{"compound": "In4AlGa3N8", "space_group": "Pm", "method": "SevenNet-0 (machine-learned potential)", "unit cell volume (16 atoms) [Å³]": 218.9}
{"compound": "AgInSn", "space_group": "F-43m", "method": "PBEsol", "unit cell volume [Å³]": 304.2, "number of atoms in the cell": 12, "volume per atom [Å³]": 25.35}